First-principles data

* Pt2Cu3 (R-3m): r²SCAN real part of the dielectric function at 633 nm -15, dielectric loss factor ε″ at 633 nm wavelength 16
* Cu2HfGa (Fm-3m): r²SCAN real part of the dielectric function at 633 nm 6.9, dielectric loss factor ε″ at 633 nm wavelength 20
* BaLaPd4In2 (P-6m2): r²SCAN real part of the dielectric function at 633 nm -1.6, dielectric loss factor ε″ at 633 nm wavelength 7.7
* Pd3CuAu2 (Cmmm): r²SCAN real part of the dielectric function at 633 nm -9.0, dielectric loss factor ε″ at 633 nm wavelength 16
* BaIr2GeAs (I4mm): r²SCAN real part of the dielectric function at 633 nm 4.6, dielectric loss factor ε″ at 633 nm wavelength 18
* Ca2AgIn7 (P-4m2): r²SCAN real part of the dielectric function at 633 nm -3.1, dielectric loss factor ε″ at 633 nm wavelength 32
* LaNiAgSi2 (P4/nmm): r²SCAN real part of the dielectric function at 633 nm -0.01, dielectric loss factor ε″ at 633 nm wavelength 16
* CaCu2In (Pnma): r²SCAN real part of the dielectric function at 633 nm -11, dielectric loss factor ε″ at 633 nm wavelength 18
* Ca2PtGa10 (I4/mmm): r²SCAN real part of the dielectric function at 633 nm 5.4, dielectric loss factor ε″ at 633 nm wavelength 26
* SrPd2Ag (R-3m): r²SCAN real part of the dielectric function at 633 nm -3.4, dielectric loss factor ε″ at 633 nm wavelength 21
* CsCl-type YAl: r²SCAN real part of the dielectric function at 633 nm -1.7, dielectric loss factor ε″ at 633 nm wavelength 33
* LaRh4Ir2 (I4/mmm): r²SCAN real part of the dielectric function at 633 nm -7.8, dielectric loss factor ε″ at 633 nm wavelength 28